Computed values

Sr3AgSn3 [C2/m] by r2SCAN → density of states at the Fermi level with spin-orbit coupling 0.26 per eV per atom
Nb2CrB6 [P6/mmm] by MACE-MPA-0 (machine-learned potential) → GH 200.0 GPa, isotropic Young's modulus in the Voigt–Reuss–Hill (VRH) scheme 480.9 GPa, stiffness matrix element C11 557.0 GPa, stiffness matrix element C12 99.23 GPa, stiffness matrix element C13 169.5 GPa, stiffness matrix element C33 436.0 GPa